First-principles data

Within PBEsol+U, Ni3Cr2O8 (space group C2221, no. 20) is found to have a C11 of 208 GPa, a C12 of 88.1 GPa, a C13 of 92.8 GPa, a C22 of 228 GPa, a C23 of 93.0 GPa and a C33 of 213 GPa.

a-Zn0.6Sn0.23In0.17O1.315 was studied in r2SCAN (remark: a learned potential made the glass), where its static dielectric constant ε0 equals 15.095.

Within r2SCAN, YAuGeS3 (space group Cmcm, no. 63) is found to have a m*_DOS (electrons) of 1.0 m0, a conduction band effective density of states Nc at 300 K of 2.6e+19 cm^-3, an energy separation between the two lowest conduction bands of 0.82 eV, a hole effective mass mp* of 0.56 m0, a density of states effective mass of holes of 0.71 m0 and an effective valence band density of states (300 K) of 1.5e+19 cm^-3.

Substitutional Si on the Al site (Si_Al) in AlV3O9 (space group C2/c, no. 15) (in the growth that favours it most) was studied in r²SCAN with HSE06 band edges (remark: further charges may be stable), where its defect formation energy of the +1 charge state for EF at the valence band edge equals -1.80 eV and its defect formation energy of the 0 charge state for EF at the valence band edge equals 1.25 eV.

Ba2YMoO6 (space group P21/c, no. 14) was studied in r²SCAN+U, where its shortest Mo–O distance equals 1.92 Å, its shortest Y–O distance equals 2.20 Å and its shortest Ba–O distance equals 2.86 Å.

CaMgAuZn (space group F-43m, no. 216) was studied in r2SCAN, where its ε″ (interband, 3 eV) equals 2.7 and its ε″ (interband, 5 eV) equals 5.1.

Within r2SCAN, a (101) slab of Cr3PtN (space group P-4m2, no. 115) (top layer 1.5 Cr (out of 2 Cr), then CrPtN and, on the other side, top layer 0.5 Cr (out of 2 Cr), then CrPtN) is found to have a surface energy averaged over both terminations of 2.27 J/m2 and a half the trace of the mean surface stress tensor (tensile positive) of 1.5 N/m.

Within r2SCAN, a self-trapped hole (STH) in BaGeSi3O9 (space group P-6c2, no. 188) is found to have an energy gain of the trapped state over the delocalized state of 0.69 eV, an energy level above the valence band maximum of 1.96 eV, a lattice deformation energy of 1.27 eV and a barrier height for site-to-site hopping of 0.08 eV.

Y2RuAl (space group P4/mmm) was studied in r2SCAN, where its partial DOS of Y 4d states at EF per eV and Y atom equals 0.45, its partial DOS of Ru 4d states at EF per eV and Ru atom equals 0.34 and its partial DOS of Al 3p states at EF per eV and Al atom equals 0.40.

Within r²SCAN+U, Na3LiNp2O6 (space group C2/m, no. 12) is found to have an energy above the hull (EAH) of 38 meV atom⁻¹ and a density ρ of 6.51 g cm⁻³.

In2Hf2O7 (space group C2/m, no. 12) was studied in LDA (remark: doubtful: it includes the strain energy of another functional's geometry), where its E_f equals -2.76 eV/atom.

Y4RuIr (space group C2/c, no. 15) was studied in r2SCAN, where its E_f equals -0.54 eV/atom.